Simulation summary

## Ca2ScUS6 (space group P21/c)
DFT-r2SCAN results
total magnetic moment per atom: 0.00 Bohr magnetons per atom

## tetragonal K₂La₈O₈Te₅ (space group #139)
DFT-r2SCAN results
total magnetic moment per atom: 0.00 Bohr magnetons per atom

## orthorhombic CoNi₆AgAl₈ (space group #65)
DFT-PBEsol results
total magnetic moment per atom: 0.02 Bohr magnetons per atom

## orthorhombic Mo₂CrGa (space group #40)
DFT-r2SCAN results
total magnetic moment per atom: 0.00 Bohr magnetons per atom

## K2TlPuF6 (space group P21/c)
r²SCAN+U results
total magnetic moment per atom: 0.50 Bohr magnetons per atom

## Sr2UHfN4 (space group P2/m)
DFT-r2SCAN results
total magnetic moment per atom: 0.00 Bohr magnetons per atom

## monoclinic KEuSiS₄ (space group #4)
AM05 results
total magnetic moment per atom: 0.86 Bohr magnetons per atom

## monoclinic TiMnTe₄ (space group #12), +0.8% biaxial strain in the (100) plane
rev-vdW-DF2 results
total magnetic moment per atom: 0.49 Bohr magnetons per atom

## Li6MnFe3(PO4)6 (space group P1)
r²SCAN+U results
total magnetic moment per atom: 0.03 Bohr magnetons per atom

## monoclinic Sr₅O₂(AsO₃)(AsO₄) (space group #4)
DFT-HSE06 results
total magnetic moment per atom: 0.00 Bohr magnetons per atom

## triclinic Cu₂CoF₆ (space group #2)
r²SCAN+U results
total magnetic moment per atom: 0.00 Bohr magnetons per atom

## orthorhombic GdTe₃ (space group #63)
r²SCAN+D3(BJ) results
total magnetic moment per atom: 1.74 Bohr magnetons per atom